DFT results

We ran r²SCAN+U on MoInBa2O6 (space group R-3m) and found that its magnetization is 0.078 T.
We ran r²SCAN+rVV10 with HSE06 band edges on the point defect Va_H in AgVO3·H2O (space group Pnma) (remark: further charges may be stable) and found that its (0/-) acceptor level above the valence band is 1.30 eV and its (0/-) acceptor level below the conduction band is 2.03 eV.
We ran DFT (r2SCAN) on UAg2K2S4 (space group C2/m) and found that its conduction-band density-of-states effective mass is 3.8 m₀, its effective density of states for electrons at T = 300 K is 1.8e+20 cm^-3, its energy separation to the next conduction band of the same spin is 0.13 eV, its energy distance to the bottom of the conduction band of opposite spin is 0.76 eV, its hole effective mass m_p* is 2.4 m₀ and its valence-band density-of-states effective mass is 2.7 m₀.
We ran r²SCAN+rVV10 on HgYKSe3 (space group Cmcm) and found that its a-axis hole mass m_h,a is 0.33 m₀, its m_h* along c is 1.6 m₀ and its effective mass of holes in the b direction is 2.2 m₀.
When NaPbAs (space group P63mc) is calculated with r²SCAN+rVV10, the electron effective mass m* is 0.25 m₀.
We ran DFT (r2SCAN) on BiAu8Ag2 (space group C2/m) and found that its bare conduction-electron plasma energy E_p is 5.29 eV, its lowest unscreened intraband plasma energy over electric-field directions is 4.79 eV, its Q_LSP (−ε′/ε″) at 633 nm is 1.1, its total solar absorptance of an opaque surface is 28 %, its luminous transmittance of a 10 nm thick film is 34 % and its energy width ΔE of the hyperbolic window is 0.00 eV.
We ran an independent-particle absorption spectrum with spin-orbit coupling (r²SCAN, with HSE06's shift) on ZrMgN2 (space group I41/amd) (gap: HSE06, wavelength: 589, thickness: 500) and found that its theoretical absorption onset relative to the band gap with spin–orbit coupling is 1.02 eV, its refractive index at 589 nm including spin-orbit coupling is 2.94 and its optical birefringence at λ = 589 nm with spin-orbit interaction is 0.089.
We ran DFT (r2SCAN) on VBiSrO5 (space group P-1) (at 600 kelvin) and found that its median mean free path (MFP) of heat-conducting phonons is 9.4 nm, its median speed of heat-carrying phonons is 2.3 km s⁻¹ and its median lifetime of heat-carrying phonons is 4.1 ps.
When Sc5Te2 (space group Cmcm) is calculated with DFT (r2SCAN) (remark: metallic, and in good metals electrons carry most of the heat), the K/G is 2.14, the longitudinal wave speed c_L is 4.80 km s⁻¹, the speed of sound (transverse waves) is 2.57 km s⁻¹, the Debye sound velocity v_D is 2.88 km s⁻¹, the Debye temp. is 301 K and the minimal lattice thermal conductivity (k_min) is 0.68 W/m·K.
When Hg4SnSe5 (space group I-4) is calculated with hybrid DFT (HSE06), the theoretical band gap E_g is 1.12 eV.
When C10H12ClN3O (space group P-1) is calculated with hybrid DFT (HSE06), the theoretical band gap E_g is 4.13 eV.
Experiment gives Sc2S3 (Fddd) a cohesive energy of 5.71 eV per atom (heats of formation). Experiment gives Sc2S3 (Sc2S3 type, orthorhombic, Fddd) a density of 2.89 g/cm³ (298 K). When Sc2S3 (space group C2/c) is calculated with DFT (r2SCAN), the convex hull distance ΔE_hull is 29 meV/atom, the cohesive energy E_c is 5.55 eV/atom and the calculated density is 2.91 g cm⁻³.
We ran HSE06 + SOC on electrons in LaAl3O6 (space group C2/c) and found that its max. power factor/τ (Seebeck magnitude ≥ 100 μV/K, T = 300 K) is 2.6 ×10¹⁰ W/(m K² s), its max. power factor/τ (Seebeck magnitude ≥ 100 μV/K, T = 600 K) is 7.6 ×10¹⁰ W/(m K² s) and its max. power factor/τ (Seebeck magnitude ≥ 100 μV/K, T = 900 K) is 20 ×10¹⁰ W/(m K² s).
When ScTaN2O (space group P4mm) is calculated with WC, the mean atomic volume is 13.8 Å³/atom.
When GaV4Ge (space group P4/mmm) (+2% biaxial strain parallel to (001)) is calculated with DFT (r2SCAN), the density of states within about 0.2 eV of the Fermi energy is 0.783 states/eV per atom, the strain energy is 11.32 meV/atom and the ⟨σ_∥⟩ (tension positive) is 6.218 GPa.
When CuNiSbS3 (space group P212121) is calculated with hybrid DFT (HSE06), the theoretical direct band gap is 1.42 eV, the theoretical E_g (with SOC) is 1.40 eV and the theoretical minimum direct band gap with spin-orbit coupling is 1.40 eV.